YScO2Se (P2_1/m, monoclinic), oxygen-on-selenium antisite defect; r2SCAN with HSE06 band edges; unpaired electron number in the q = +1 state 1; unpaired electron number in the q = 0 state 0.00; unpaired electron number in the q = -1 state 1
SrAl4O7 (C2/c, monoclinic), lithium dopant on a strontium site; r2SCAN with HSE06 band edges (remark: further charges may be stable); unpaired electron number in the q = 0 state 1; unpaired electron number in the q = -1 state 0.00
Ag2PO3F (C2/c), interstitial F; r2SCAN with HSE06 band edges (remark: further charges may be stable); unpaired electron number in the q = 0 state 1; unpaired electron number in the q = -1 state 0.00
ordered Sr0.25Ca0.75O (Pm-3m, cubic), nitrogen dopant on an oxygen site, Wyck. 1b, frac. coords. 0.5 0.5 0.5; r2SCAN with HSE06 band edges; unpaired electron number in the q = +1 state 2; unpaired electron number in the q = 0 state 1; unpaired electron number in the q = -1 state 0.00
NaP15 (P-1), Si on P's site, site 2i at 0.34 0.69 0.93; r2SCAN+rVV10 with HSE06 band edges (remark: further charges may be stable); unpaired electron number in the q = 0 state 1; unpaired electron number in the q = -1 state 0.00
Zn3WN4 (Pmn21), Al on Zn's site, site 4b at 0.25 0.33 0.5; r2SCAN with HSE06 band edges (remark: further charges may be stable); unpaired electron number in the q = +1 state 0.00; unpaired electron number in the q = 0 state 1
BaAl4S7 (Pmn2_1, orthorhombic), europium dopant on a barium site; r2SCAN with HSE06 band edges (remark: further charges may be stable); unpaired electron number in the q = +1 state 6; unpaired electron number in the q = 0 state 7
Sr3Ga3SbSi2O14 (P321, trigonal), magnesium dopant on a gallium site; r2SCAN with HSE06 band edges (remark: further charges may be stable); unpaired electron number in the q = 0 state 1; unpaired electron number in the q = -1 state 0.00
CsErZnSe3 (Cmcm, orthorhombic), lithium dopant on a zinc site; r2SCAN+rVV10 with HSE06 band edges (remark: further charges may be stable); unpaired electron number in the q = 0 state 1; unpaired electron number in the q = -1 state 0.00
Cu2BeSiS4 (I-42m, tetragonal), beryllium-on-silicon antisite defect; r2SCAN with HSE06 band edges; unpaired electron number in the q = 0 state 2; unpaired electron number in the q = -1 state 1; unpaired electron number in the q = -2 state 0.00
Ho2Si4CN6 (P2_1/c, monoclinic), carbon vacancy defect; r2SCAN with HSE06 band edges (remark: further charges may be stable); unpaired electron number in the q = +4 state 0.00; unpaired electron number in the q = +2 state 0.00; unpaired electron number in the q = +1 state 1; unpaired electron number in the q = 0 state 0.00; unpaired electron number in the q = -1 state 1; unpaired electron number in the q = -2 state 0.00
TiGeO4 (P21/c), Ge vacancy; r2SCAN with HSE06 band edges (remark: further charges may be stable); unpaired electron number in the q = +1 state 1; unpaired electron number in the q = -4 state 0.00
BaHfN2 (P4/nmm, tetragonal), vanadium dopant on a hafnium site; r2SCAN with HSE06 band edges; unpaired electron number in the q = +1 state 0.00; unpaired electron number in the q = 0 state 1
double perovskite Ba2ZnMoO6, barium vacancy defect; r2SCAN with HSE06 band edges (remark: further charges may be stable); unpaired electron number in the q = +3 state 1; unpaired electron number in the q = +2 state 0.00; unpaired electron number in the q = -2 state 0.00
BaNb2O6 (Pbam, orthorhombic), lanthanum dopant on a barium site; r2SCAN with HSE06 band edges (remark: further charges may be stable); unpaired electron number in the q = +1 state 0.00; unpaired electron number in the q = 0 state 1
Sr2ZnPdO5 (Cmc2_1, orthorhombic), fluorine dopant on an oxygen site, Wyckoff site 4a, x = 0, y = 0.36, z = 0.68; r2SCAN with HSE06 band edges; unpaired electron number in the q = +1 state 0.00; unpaired electron number in the q = 0 state 1
Ba2Ca(BO3)2 (C2/m, monoclinic), boron vacancy defect; r2SCAN with HSE06 band edges (remark: further charges may be stable); unpaired electron number in the q = +2 state 1; unpaired electron number in the q = +1 state 0.00; unpaired electron number in the q = -1 state 0.00; unpaired electron number in the q = -3 state 0.00
Ba3Bi2(PO4)4 (C2/c), Pb on Bi's site; r2SCAN with HSE06 band edges; unpaired electron number in the q = +1 state 0.00; unpaired electron number in the q = 0 state 1; unpaired electron number in the q = -1 state 0.00
C11H16Cl3N5Pd (P-1, triclinic), nitrogen vacancy defect, 2i position, fractional coordinates 0.1, 0.8, 0.45; r2SCAN+rVV10 with HSE06 band edges; unpaired electron number in the q = +1 state 0.00; unpaired electron number in the q = 0 state 1; unpaired electron number in the q = -1 state 0.00
ordered SnTe0.5S1.5 (C2/m, monoclinic), antimony dopant on a tin site, 4g site at (0, 0.25, 0); r2SCAN+rVV10 with HSE06 band edges; unpaired electron number in the q = +1 state 0.00; unpaired electron number in the q = 0 state 1; unpaired electron number in the q = -1 state 0.00
pyrochlore Lu2Sn2O7, zirconium dopant on a lutetium site; r2SCAN with HSE06 band edges; unpaired electron number in the q = +1 state 0.00; unpaired electron number in the q = 0 state 1; unpaired electron number in the q = -1 state 0.00
K3ErSi3O8(OH)2 (Pnma, orthorhombic), silicon self-interstitial; r2SCAN with HSE06 band edges (remark: further charges may be stable); unpaired electron number in the q = +4 state 0.00; unpaired electron number in the q = +2 state 0.00; unpaired electron number in the q = +1 state 1; unpaired electron number in the q = 0 state 0.00
Ag2Zr(SeO3)2F2 (Cmce, orthorhombic), chlorine dopant on an oxygen site, 8f site at (0, 0.24, 0.92); r2SCAN with HSE06 band edges; unpaired electron number in the q = +1 state 0.00; unpaired electron number in the q = 0 state 1; unpaired electron number in the q = -1 state 0.00
Mg3WN4 (Pmn2_1, orthorhombic), tungsten-on-nitrogen antisite defect, Wyckoff site 2a, x = 0, y = 0.83, z = 0.14; r2SCAN with HSE06 band edges (remark: further charges may be stable); unpaired electron number in the q = +2 state 1; unpaired electron number in the q = +1 state 2; unpaired electron number in the q = -1 state 2; unpaired electron number in the q = -2 state 1; unpaired electron number in the q = -3 state 0.00
Nb2NiRuSn2 (I-42d, tetragonal), carbon dopant on a tin site; r2SCAN with HSE06 band edges; unpaired electron number in the q = +4 state 0.00; unpaired electron number in the q = +3 state 1; unpaired electron number in the q = +2 state 0.00; unpaired electron number in the q = 0 state 0.00
CdSnF6 (R-3), Li on Cd's site; r2SCAN with HSE06 band edges (remark: further charges may be stable); unpaired electron number in the q = 0 state 1; unpaired electron number in the q = -1 state 0.00
CsAgO (I4/mmm, tetragonal), nitrogen dopant on an oxygen site; r2SCAN+rVV10 with HSE06 band edges; unpaired electron number in the q = 0 state 1; unpaired electron number in the q = -1 state 0.00
ordered Ga0.75Al0.25P (P-43m, cubic), gallium self-interstitial; r2SCAN with HSE06 band edges (remark: further charges may be stable); unpaired electron number in the q = +3 state 0.00; unpaired electron number in the q = +2 state 1; unpaired electron number in the q = +1 state 0.00
Ag2ZnIn2S5 (Cm, monoclinic), silver-on-zinc antisite defect; r2SCAN with HSE06 band edges; unpaired electron number in the q = 0 state 1; unpaired electron number in the q = -1 state 0.00
Mg2SiO4 (Cmc2_1, orthorhombic), oxygen self-interstitial; r2SCAN with HSE06 band edges; unpaired electron number in the q = +2 state 0.00; unpaired electron number in the q = 0 state 0.00; unpaired electron number in the q = -1 state 1; unpaired electron number in the q = -2 state 0.00
β-SbO2, nitrogen dopant on an oxygen site, 8f site at (0.09, 0.09, 0.97); r2SCAN with HSE06 band edges; unpaired electron number in the q = 0 state 1; unpaired electron number in the q = -1 state 0.00
alpha-Ga4GeO8, aluminum dopant on a germanium site; r2SCAN with HSE06 band edges; unpaired electron number in the q = +1 state 0.00; unpaired electron number in the q = 0 state 1; unpaired electron number in the q = -1 state 0.00